| Compound | Symmetry | Case | Method | Average isomer shift relative to Ru metal [mm/s] |
|---|---|---|---|---|
| Sc6Ru5Si | Cmmm | 99Ru Mössbauer spectrum | r2SCAN | -0.09 |
| GaRu$_{6}$Hf$_{5}$ | Immm | 99Ru Mössbauer spectroscopy | r2SCAN | -0.21 |
| Zr6Ru5Cu | Immm | 99Ru Mössbauer spectrum | r2SCAN | 0.02 |
| Ru$_{3}$V$_{2}$Mg | P4/mmm | 99Ru Mössbauer spectroscopy | r2SCAN | -0.03 |